DFT results

Task: estimate the HSE06 hybrid DFT result for the Al 2p3/2 core level of ZnInAlO4 (Cmcm).
Answer: binding energy below the valence band edge 70.94 eV

Task: estimate the HSE06 hybrid DFT result for the Sn 3d5/2 core level of Sn7GeO16 (Immm).
Answer: binding energy below the valence band edge 481.17 eV

Task: estimate the HSE06 hybrid DFT result for the Bi 4f7/2 photoelectron line of BiCl4GaTe (I-4).
Answer: binding energy below the valence band edge 155.65 eV

Task: estimate the r2SCAN meta-GGA result for the Ca 2p photoelectron line of Ca2Ga2O5 (Ima2) (reference: calcium, in space group 225).
Answer: binding energy below the valence band edge 344.49 eV, core-level shift -1.71 eV, initial-state BE shift -4.30 eV and final-state relaxation component of ΔBE 2.59 eV

Task: estimate the r2SCAN meta-GGA result for the Ge 3d photoelectron line of Bi4Ge3O12 (I-43d) (reference: germanium, in space group 227).
Answer: binding energy below the valence band edge 28.51 eV, core-level shift -0.85 eV, initial-state BE shift -1.77 eV and final-state relaxation component of ΔBE 0.92 eV

Task: estimate the HSE06 hybrid DFT result for the Sc 2p3/2 photoelectron line of S2Sc2Se (Immm).
Answer: binding energy below the valence band edge 399.22 eV

Q: What does HSE06 hybrid DFT give for the F 1s photoelectron line of trigonal FOY?
A: The binding energy below the valence band edge is 681.32 eV.

Task: estimate the r2SCAN meta-GGA result for the Se 3d photoelectron line of gamma-O2Se (reference: 2H-NbSe2, in space group 194).
Answer: binding energy below the valence band edge 56.65 eV, core-level shift 3.55 eV, initial-state BE shift 1.92 eV and final-state relaxation component of ΔBE 1.63 eV